## CrRuB8 in Fdd2, no. 43
DFT-r2SCAN results
conventional cell volume: 620.0 Å³
number of atoms in the cell: 80

## Zr5GaSb3 in P63/mcm, no. 193
DFT-r2SCAN results
conventional cell volume: 380.3 Å³
number of formula units Z: 2

## TaPd12Tl3 in P4/mmm
DFT-r2SCAN results
conventional cell volume (16 atoms): 259.8 Å³

## Ti2ZrO6 in P-3m1, no. 164
DFT-r2SCAN results
conventional cell volume: 88.56 Å³
number of atoms in the cell: 9

## K2CuTaSe4 in Fddd, no. 70
DFT-r2SCAN results
conventional cell volume: 1891 Å³
number of atoms in the cell: 64
volume per atom: 29.55 Å³

## ordered GaTe0.5Se0.5 in P-6m2, no. 187
DFT (LDA) results
conventional cell volume (16 atoms): 425.5 Å³

## Nb3Ir in Pm-3n
vdW-DF-cx results
conventional cell volume (Z = 2): 134.1 Å³

## ZrTiCo6Al4 in I4/mmm
PET-OMat-S (machine-learned potential) results
conventional cell volume: 305.0 Å³
number of atoms in the cell: 24

## zinc-blende HgSe in F-43m, no. 216
DFT-r2SCAN results
conventional cell volume (8 atoms): 237.5 Å³

## Ba2Sr4Ge3N4 in Ccce
DFT-r2SCAN results
conventional cell volume (Z = 4): 1331 Å³

## Ti3Mo4B8C2 in Immm, no. 71
DFT-r2SCAN results
conventional cell volume (34 atoms): 317.6 Å³
volume per atom: 9.340 Å³

## Ge2SiC in P-6m2, no. 187
DFT (LDA) results
conventional cell volume: 74.56 Å³
number of atoms in the cell: 4

## BaBiSbO6 in P-31c, no. 163
DFT-r2SCAN results
conventional cell volume (Z = 2): 299.7 Å³

## Mg2HgTe3 in P61, no. 169
DFT-r2SCAN results
conventional cell volume (36 atoms): 1237 Å³

## Y5PdAl4 in P4/mmm, no. 123
DFT-r2SCAN results
conventional cell volume: 230.2 Å³
number of atoms in the cell: 10
volume per atom: 23.02 Å³

## cubic double perovskite Ba2MgWO6
r2SCAN+rVV10 results
conventional cell volume (Z = 4): 528.0 Å³

## Rb5Cl4I in I4/mmm, no. 139
WC results
conventional cell volume: 768.9 Å³
number of formula units Z: 2
volume per atom: 38.44 Å³

## half-Heusler LuPtSb
r2SCAN+rVV10 results
conventional cell volume (Z = 4): 278.3 Å³
volume per atom: 23.19 Å³

## Y2ZnAl2 in Immm, no. 71
DFT-r2SCAN results
conventional cell volume (10 atoms): 222.5 Å³
volume per atom: 22.25 Å³

## NaIr2B2 in I4/mmm, no. 139
DFT-r2SCAN results
conventional cell volume: 156.2 Å³
number of formula units Z: 2

## AuCu5 in Cmmm
PET-OMat-S (machine-learned potential) results
conventional cell volume: 154.5 Å³
number of atoms in the cell: 12
volume per atom: 12.88 Å³

## KCu4As2 in R-3m, no. 166
r2SCAN+rVV10 results
conventional cell volume (hexagonal axes): 367.5 Å³
number of formula units Z: 3

## Ba2Be2Al2O7 in P312
DFT-r2SCAN results
conventional cell volume: 188.0 Å³
number of formula units Z: 1

## K2AuI in P21/m
r2SCAN+rVV10 results
conventional cell volume: 291.3 Å³
number of atoms in the cell: 8